Q: What does Stillinger-Weber (force field) give for ordered Cd0.5Hg0.5S [Pca21]?
A: The unit cell volume is 399.7 Å³ and the number of atoms in the cell is 16.